TlBO3 [R-3c, rhombohedral]
functional: r2SCAN meta-GGA
ρ: 7.58 g cm⁻³
energy above the convex hull of competing phases: -39 meV per atom
E_coh: 5.06 eV atom⁻¹

LuOs2IrB2 [Cmmm], no spin
functional: r2SCAN meta-GGA
ρ: 16.23 g cm⁻³
E_coh: 7.18 eV atom⁻¹
DOS(E_F): 0.56 per eV per atom

BaNiS2 [P4/nmm]
functional: r2SCAN meta-GGA
ρ: 4.82 g cm⁻³
energy above the convex hull of competing phases: 10 meV per atom
E_coh: 4.58 eV atom⁻¹
DOS(E_F): 0.30 per eV per atom
experimental value: density 4.93 g/cm³ (tetragonal, single crystal, from cell volume, X-ray)

CaTiF6 [Imma, orthorhombic]
functional: r2SCAN meta-GGA
ρ: 1.90 g cm⁻³
energy above the convex hull of competing phases: 94 meV per atom
E_coh: 5.33 eV atom⁻¹

Ba2LaCu2TaO8 [P4/mmm, tetragonal]
functional: r2SCAN meta-GGA
ρ: 7.41 g cm⁻³
energy above the convex hull of competing phases: -22 meV per atom
E_coh: 5.97 eV atom⁻¹

Cr2V8O11 [P-1, triclinic]
functional: r2SCAN+U
ρ: 5.34 g cm⁻³

Ca3MnO4 [Cmc21, orthorhombic]
functional: r2SCAN+rVV10
ρ: 3.71 g cm⁻³
E_coh: 5.60 eV atom⁻¹

Cs2RbCoF6 [Fm-3m, cubic], spin-unpolarized
functional: r2SCAN+U
ρ: 4.71 g cm⁻³

GaBNP [P3m1]
functional: GGA-PBEsol
ρ: 4.452 g cm⁻³
average distance from each atom to its closest neighbor: 1.774 Å
lattice parameter a: 3.179 Å
unit-cell parameter c: 5.350 Å
average nearest-neighbor distance at the 3-coordinate Ga site: 1.963 Å

CsZn4BiAs2 [P4/mmm, tetragonal]
functional: r2SCAN+rVV10
ρ: 6.32 g cm⁻³
energy above the convex hull of competing phases: 59 meV per atom
E_coh: 2.28 eV atom⁻¹
DOS(E_F): 0.06 per eV per atom

BaNiRuP2 [I-4m2, tetragonal]
functional: r2SCAN meta-GGA
ρ: 6.25 g cm⁻³
energy above the convex hull of competing phases: 37 meV per atom
E_coh: 4.90 eV atom⁻¹
DOS(E_F): 0.61 per eV per atom

LuZrZn2 [Fm-3m, cubic]
functional: r2SCAN meta-GGA
ρ: 8.47 g cm⁻³
energy above the convex hull of competing phases: 57 meV per atom
E_coh: 3.53 eV atom⁻¹
DOS(E_F): 0.74 per eV per atom

Na4Co5O9 [C2/m, monoclinic]
functional: r2SCAN+U
ρ: 5.10 g cm⁻³
energy above the convex hull of competing phases: 62 meV per atom
DOS(E_F): 0.12 per eV per atom

Pb2Ni5O12 [P2/m, monoclinic]
functional: r2SCAN+rVV10
ρ: 5.98 g cm⁻³
energy above the convex hull of competing phases: 127 meV per atom
E_coh: 4.36 eV atom⁻¹

BiGaF6 [R-3, rhombohedral]
functional: r2SCAN meta-GGA
ρ: 7.25 g cm⁻³
energy above the convex hull of competing phases: 105 meV per atom
E_coh: 3.95 eV atom⁻¹

CP2O3NF3 [P1, triclinic]
functional: r2SCAN+D4
ρ: 2.11 g cm⁻³